* tetragonal Ta2W4Mo3 in P4/nmm, dilute solid solution of copper: r²SCAN heat of solution of Cu 1.77 eV, heat of solution of Cu at saturation 1.77 eV
* D019 WIr3, dilute solid solution of copper: r²SCAN heat of solution of Cu -0.19 eV, heat of solution of Cu at saturation -0.19 eV, change of volume by one atom of Cu -2.3 Å³, excess of the heat at saturation over that from the element 0.00 eV